## Sr3Al4O9 (P-1), at 300 K
r²SCAN results
cubic force at classical thermal amplitudes (% of harmonic): 15
100 × τ_4ph⁻¹/τ_total⁻¹ for heat-carrying modes: 11
wave-like tunneling share of κ_L in percent: 14

## CuTiTe2 (P21/m)
r²SCAN results
density of states at the Fermi level with spin-orbit coupling: 0.19 per eV per atom

## Ba2HfSnO6 (Fm-3m), at 300 K
r²SCAN results
median MFP of heat-carrying phonons: 19 nm
thermal-conductivity-weighted median phonon group velocity: 2.9 km s⁻¹
median lifetime of the phonons responsible for heat conduction: 9.0 ps

## GdCuGe24Si32P5H (P1)
HSE06 results
calculated bandgap: 0.66 eV

## Mg2V2O7 (C2/m)
r²SCAN results
energy above the convex hull: 14 meV atom⁻¹
cohesive energy per atom: 5.74 eV per atom
mass per unit volume: 3.29 g/cm³
measured: Mg2V2O7 (triclinic, P-1): density = 3.26 g/cm³ (calculated from unit cell, X-ray)

## Fe2IrO6 (P42/mnm)
r2SCAN+U results
DOS(E_F): 0.39 per eV per atom

## SnS2 (Fd-3m), -2.4% uniaxial strain along [001]
RS-DDH results
calculated bandgap: 2.19 eV
measured: SnS2 (P-3m1): band gap = 2.28 eV (single crystal, p-type, halogen-free vapor transport, 5% excess sulfur)

## Co (0001)–1L phosphorene interface
r2SCAN+rVV10 results
remark: the sheet didn't stay whole
rigid work of separation: 3.440 J/m2
interlayer spacing at the contact: 1.817 Å
contact work function: 5.057 eV
vacuum-level shift ΔE_vac upon sheet adsorption: -0.464 eV

## TlCeCoS3 (P21/m)
HSE06 results
calculated bandgap: 1.51 eV

## Ca2NiRuO6(20-1) surface (C2/m), top layer half a layer of O, then half a layer of Ru, half a layer of O and Ca, from the bulk band edges
r²SCAN results
surface EA: 5.48 eV

## ScSbTe3 (Pnma), at 300 K
r2SCAN+rVV10 results
phonon thermal conductivity: 1.1 W m⁻¹ K⁻¹
isotopically pure lattice thermal conductivity: 1.1 W m⁻¹ K⁻¹
phonon thermal conductivity κ_ph in grains of size 100 nm: 0.84 W m⁻¹ K⁻¹
phononic thermal diffusivity: 0.89 mm²/s
C_V per unit volume: 1.24 MJ/(m³ K)
anharmonic linewidth/frequency (heat-capacity-weighted, %): 2.1

## MgSiAs2 (110)/AgAlSe2 (110) junction
r2SCAN+rVV10 results
remark: not checked against measurements
ΔE_v (MgSiAs2 relative to AgAlSe2): 0.44 eV
ΔE_c (MgSiAs2 relative to AgAlSe2): 0.11 eV

## Ca4O(PO4)2 (P21), (100) surface, ending in Ca over CaO, 2 O and O
r²SCAN results
filled surface-state level above E_v: 0.84 eV
surface LUMO depth below the bulk conduction band minimum: 1.23 eV
isotropic part of the surface stress tensor (positive for tension): 0.7 N/m

## InGa2P3 (Cc)
HSE06 results
calculated minimum direct energy gap: 2.18 eV

## Fe6IrGe (P4/mmm)
r²SCAN results
number of electrons in occupied 3d states per Fe atom: 6.7
occupied Fe 3d band center relative to the Fermi level: -2.86 eV
number of electrons in occupied 5d states per Ir atom: 8.1
occupied Ir 5d band center relative to the Fermi level: -3.55 eV
number of electrons in occupied 4s states per Ge atom: 1.5
occupied Ge 4s band center relative to the Fermi level: -9.89 eV

## Ba2Ag (Pnma)
r2SCAN+rVV10 results
mean atomic volume: 45.2 Å³/atom